crystal, space group, theory, remark, result
Cu2CoB2O6, P2_1/c, r²SCAN+U, -, theoretical density 4.61 g cm⁻³; decomposition energy ΔEd (compound minus competing phases) 33 meV/atom
Ga2Al3SeI9, P1, r2SCAN meta-GGA, -, theoretical density 3.61 g cm⁻³; decomposition energy ΔEd (compound minus competing phases) 11 meV/atom; crystal binding energy relative to isolated atoms 2.72 eV per atom
FeAl2B2, P4/mbm, r2SCAN meta-GGA, -, theoretical density 4.59 g cm⁻³; decomposition energy ΔEd (compound minus competing phases) 61 meV/atom; crystal binding energy relative to isolated atoms 4.97 eV per atom; total DOS at the Fermi energy 0.30 per eV per atom
Co0.67Fe0.11Y0.1B0.12 glass, -, r2SCAN meta-GGA, a learned potential made the glass, mass per unit volume 7.61 g cm⁻³
YGeF7, P2_1, r2SCAN meta-GGA, -, theoretical density 4.08 g cm⁻³
TiMn3, Cm, r2SCAN meta-GGA, -, theoretical density 6.25 g cm⁻³; crystal binding energy relative to isolated atoms 3.67 eV per atom; total DOS at the Fermi energy 0.60 per eV per atom
amorphous Ge46Si17Se37, -, r²SCAN+rVV10, a learned potential made the glass, mass per unit volume 4.42 g cm⁻³
K3C4S, P-3m1, r²SCAN+rVV10, -, theoretical density 1.66 g cm⁻³; decomposition energy ΔEd (compound minus competing phases) 53 meV/atom; crystal binding energy relative to isolated atoms 5.03 eV per atom; total DOS at the Fermi energy 0.16 per eV per atom
TiNiPt2, P4/mmm, r2SCAN meta-GGA, -, theoretical density 14.83 g cm⁻³; decomposition energy ΔEd (compound minus competing phases) -17 meV/atom; crystal binding energy relative to isolated atoms 6.00 eV per atom; total DOS at the Fermi energy 0.15 per eV per atom
amorphous Ge0.1Te0.83S0.07, -, r²SCAN+rVV10, a learned potential made the glass, mass per unit volume 5.44 g cm⁻³
Cs2AgVS4, Fddd, r2SCAN meta-GGA, -, theoretical density 3.68 g cm⁻³; decomposition energy ΔEd (compound minus competing phases) 18 meV/atom; crystal binding energy relative to isolated atoms 3.74 eV per atom
Li2GeCl4, I4/mmm, r²SCAN+rVV10, -, theoretical density 2.206 g cm⁻³; average nearest-neighbor distance ⟨dNN⟩ 2.365 Å; lattice parameter a 5.137 Å; lattice parameter c 13.03 Å; average Cl-site bond length (2 nearest neighbors) 2.478 Å
TaPd6Bi, P4/mmm, r2SCAN meta-GGA, -, theoretical density 13.08 g cm⁻³; average nearest-neighbor distance ⟨dNN⟩ 2.755 Å; lattice parameter a 4.001 Å; lattice parameter c 8.158 Å; average Ta-site bond length (12 nearest neighbors) 2.763 Å
amorphous Si0.94Zn0.06O1.94, -, r²SCAN+rVV10, a learned potential made the glass; the cells have voids, mass per unit volume 2.33 g cm⁻³
Hg4CdSe5, I-4m2, DFT-LDA, -, theoretical density 7.85 g cm⁻³; total DOS at the Fermi energy 0.01 per eV per atom
BaFe2Nb2O9, Fmm2, r²SCAN+U, -, theoretical density 4.80 g cm⁻³
BiScS2, C2/c, r²SCAN+rVV10, -, theoretical density 5.41 g cm⁻³; decomposition energy ΔEd (compound minus competing phases) 41 meV/atom; crystal binding energy relative to isolated atoms 4.65 eV per atom; total DOS at the Fermi energy 0.13 per eV per atom
Ru5Cu3, Amm2, r2SCAN meta-GGA, -, theoretical density 11.17 g cm⁻³; average nearest-neighbor distance ⟨dNN⟩ 2.520 Å; lattice parameter a 4.271 Å; unit-cell edge length b 5.269 Å; lattice parameter c 9.196 Å; average Cu-site bond length (12 nearest neighbors) 2.632 Å
NaMg2Bi2, C2/m, DFT-LDA, -, theoretical density 5.86 g cm⁻³; decomposition energy ΔEd (compound minus competing phases) 51 meV/atom; total DOS at the Fermi energy 0.13 per eV per atom
Ba2UCoS6, Fm-3m, DFT (PBEsol), -, theoretical density 5.814 g cm⁻³; average nearest-neighbor distance ⟨dNN⟩ 2.509 Å; lattice parameter a 9.557 Å; average Co-site bond length (6 nearest neighbors) 2.259 Å
TaNi2Pd, Pmmn, r2SCAN meta-GGA, -, theoretical density 12.81 g cm⁻³; decomposition energy ΔEd (compound minus competing phases) 31 meV/atom; crystal binding energy relative to isolated atoms 5.70 eV per atom; total DOS at the Fermi energy 0.34 per eV per atom
amorphous Ta0.36Ge0.28Zr0.22Hf0.14O2.18, -, r²SCAN+rVV10, a learned potential made the glass, density (d) 6.454 g cm⁻³; Young's modulus E 99.154 GPa; average cation coordination 5.532; average bond length 1.978 Å; formation energy per atom (E_form) -2.897 eV per atom
LaAlSn, I4_1md, r2SCAN meta-GGA, -, theoretical density 5.83 g cm⁻³
Sr2CrTaO6, I4/m, r²SCAN+U, -, theoretical density 6.83 g cm⁻³